Computed values

Calculations on MoSiGe [P3₂12] with PBEsol yield a lowest ω_opt(Γ) (< 0 if imaginary) of 149.9 cm⁻¹.
With PBEsol, we obtain for NiIr₅ [P6̄m2] a lowest ω_opt(Γ) (< 0 if imaginary) of 55.82 cm⁻¹, a ρ_ph(300 K) in the ab plane of 11.17 micro-ohm cm, a phonon-limited electrical resistivity ρ_c at 300 K of 15.35 micro-ohm cm, a λ_e-ph of 0.406 and an electron mean free path (EMFP) at 300 K of 4.962 nm.
Calculations on SrGa₂ [P6/mmm] (uniaxial [11̄00] strain of +4.5%, laterally clamped) with PBEsol yield a lowest ω_opt(Γ) (< 0 if imaginary) of 72.63 cm⁻¹.
With HSE06, we obtain for AuInAg₂ [P4mm] a lowest ω_opt(Γ) (< 0 if imaginary) of 68.30 cm⁻¹.
With Stillinger-Weber (force field), we obtain for Cd3HgSe4 [R3m] (on the lattice of Cd3HgS4) a lowest ω_opt(Γ) (< 0 if imaginary) of 41.63 cm⁻¹.
Calculations on Tl₄Au₄Se₂TeS [Imm2] with HSE06 yield a lowest ω_opt(Γ) (< 0 if imaginary) of -37.33 cm⁻¹.
Calculations on Cd2Sn2AsSb3 [C2] (+1.5% uniaxial strain along [100]) with SevenNet-l3i5 (machine-learned potential) yield a lowest ω_opt(Γ) (< 0 if imaginary) of 29.42 cm⁻¹.
With r2SCAN, we obtain for BaFe₂C₂ [I4/mmm] ((001) plane strained biaxially by +3%, remaining dimensions unchanged) a lowest ω_opt(Γ) (< 0 if imaginary) of 79.83 cm⁻¹.
Calculations on GaAl4N2P3 [I-4m2] (+0.8% biaxial strain in the (001) plane) with r2SCAN yield a lowest ω_opt(Γ) (< 0 if imaginary) of 99.12 cm⁻¹.
With SOGGA, we obtain for Hg₂ZnSe₃ [P3m1] (at 2 GPa) a lowest ω_opt(Γ) (< 0 if imaginary) of 17.41 cm⁻¹.
With HSE06+D3, we obtain for LuScTe2BrCl [Pmm2] a lowest ω_opt(Γ) (< 0 if imaginary) of 46.90 cm⁻¹.
Calculations on Nb₂Ta₂GeSi [P4mm] with PBEsol yield a lowest ω_opt(Γ) (< 0 if imaginary) of 102.0 cm⁻¹.
Calculations on Sr₂AlO₃H [I4mm] (at 6 GPa) with r2SCAN yield a lowest ω_opt(Γ) (< 0 if imaginary) of 142.3 cm⁻¹, a mean electronic dielectric constant ε_∞ of 3.575, an orientationally averaged refractive index in the long-wavelength limit of 1.891 and an extraordinary minus ordinary refractive index of 0.029.
With r2SCAN, we obtain for RuCoNiAl3 [P4mm] (+2% biaxial strain in the (110) plane) a lowest ω_opt(Γ) (< 0 if imaginary) of 129.2 cm⁻¹.
With HISS, we obtain for MgTi2Mo [P4/mmm] a lowest ω_opt(Γ) (< 0 if imaginary) of 112.7 cm⁻¹.
Calculations on PbCd₂ZnSe₄ [Pm] ((001) plane strained biaxially by +2.4%, remaining dimensions unchanged) with r2SCAN yield a lowest ω_opt(Γ) (< 0 if imaginary) of 25.01 cm⁻¹.
With AM05, we obtain for zinc-blende InN ((001) plane strained biaxially by +1.6%, remaining dimensions unchanged) a lowest ω_opt(Γ) (< 0 if imaginary) of 415.4 cm⁻¹.
With r2SCAN+D3(BJ), we obtain for Sr2N [R-3m] a lowest ω_opt(Γ) (< 0 if imaginary) of 103.1 cm⁻¹.
With vdW-DF-cx, we obtain for CaH₄O₂Br₂ [C2/m] a lowest ω_opt(Γ) (< 0 if imaginary) of 30.49 cm⁻¹.
With PET-OMat-S (machine-learned potential), we obtain for Ga₅InP₄Sb₂ [Pmm2] a lowest ω_opt(Γ) (< 0 if imaginary) of 50.39 cm⁻¹.
Calculations on Fr₂NaGaCl₅F [I4mm] (+5.4% shear, axes [110] and [001]) with PBEsol yield a lowest ω_opt(Γ) (< 0 if imaginary) of 22.38 cm⁻¹, a mean electronic dielectric constant ε_∞ of 3.076 and an orientationally averaged refractive index in the long-wavelength limit of 1.754.
With HSE06, we obtain for MoIr₃ [P6₃/mmc] (biaxial ε_∥ = +0.75%, (0001) plane) a lowest ω_opt(Γ) (< 0 if imaginary) of 101.0 cm⁻¹.
Calculations on CaInFeF₆ [P312] with r2SCAN yield a lowest ω_opt(Γ) (< 0 if imaginary) of 47.22 cm⁻¹.
Calculations on LiAl₂ [Fm3̄m] with LDA yield a lowest ω_opt(Γ) (< 0 if imaginary) of 210.9 cm⁻¹.
With HISS, we obtain for RhPdAs [P4/nmm] a lowest ω_opt(Γ) (< 0 if imaginary) of 58.68 cm⁻¹.
Calculations on B2 HfRu (-1.5% axial strain in the [111] direction) with PBEsol yield a lowest ω_opt(Γ) (< 0 if imaginary) of 170.5 cm⁻¹.
With PBEsol, we obtain for chalcopyrite CuInSe₂ [I4̄2d] a lowest ω_opt(Γ) (< 0 if imaginary) of 56.34 cm⁻¹, a Tr(κ_L)/3 at 300 K of 7.560 W/m·K, a lattice thermal conductivity perpendicular to the c axis at 300 K of 7.564 W/m·K and an average lattice thermal conductivity of the isotopically pure crystal at 300 K of 7.621 W/m·K. Measurements on it find a thermal conductivity of 3.7 W/(m K) (298 K) and a thermal conductivity of 0.086 W/(cm K) (273 K).
With SevenNet-0 (machine-learned potential), we obtain for Ba₂Mg₂As₂O [I4/mmm] (remark: doubtful: it relaxed to a cell whose proportions differ from the given one's by over 8%) a lowest ω_opt(Γ) (< 0 if imaginary) of -52.03 cm⁻¹.
With SevenNet-l3i5 (machine-learned potential), we obtain for MoAl2 [Cmmm] (on the lattice of TaAl2) a lowest ω_opt(Γ) (< 0 if imaginary) of 74.90 cm⁻¹.
Calculations on SiSn [P6̄m2] (at 3 GPa) with GFN1-xTB (tight binding) yield a lowest ω_opt(Γ) (< 0 if imaginary) of 32.18 cm⁻¹.
Calculations on Ag₅BiO₅ [C2/m] with MACE-MPA-0 (machine-learned potential) yield a lowest ω_opt(Γ) (< 0 if imaginary) of -59.02 cm⁻¹.
Calculations on LaCuIn [P6₃/mmc] with PBEsol yield a lowest ω_opt(Γ) (< 0 if imaginary) of 25.18 cm⁻¹.